* La8SbAs3Te4 [R-3m]: r2SCAN+rVV10 formation energy -1.85 eV per atom